PbCsICl2 (P4/mmm); AM05; cell volume 207.5 Å³; number of atoms in the cell 5
Bi3Rh4Mn4Sb (P-43m); DFT-PBEsol; cell volume 229.9 Å³; number of formula units Z 1
KCaBr3 (potassium calcium bromide) (R-3); PET-OMat-S (machine-learned potential); unit cell volume (hexagonal axes, 30 atoms) 1129 Å³
Si3N4 (trisilicon tetranitride) (P-6); DFT-r2SCAN; volume of the unit cell (42 atoms) 438.1 Å³; volume per atom 10.43 Å³
BiLuLi2Te4 (P2/m); DFT-PBEsol; conventional cell volume 221.3 Å³; number of atoms in the cell 8; volume per atom 27.66 Å³
Al3PSe3 (Pmm2); DFT-r2SCAN; volume of the conventional unit cell 166.0 Å³; number of formula units Z 1
Cd4Sr2CaBa (Pm); PET-OMat-S (machine-learned potential) (remark: doubtful: it relaxed to a cell whose proportions differ from the given one's by over 8%); cell volume V 296.0 Å³; number of formula units Z 1; volume per atom 37.00 Å³
Zr6GaSi (Pm-3); DFT-r2SCAN; unit cell volume (8 atoms) 163.6 Å³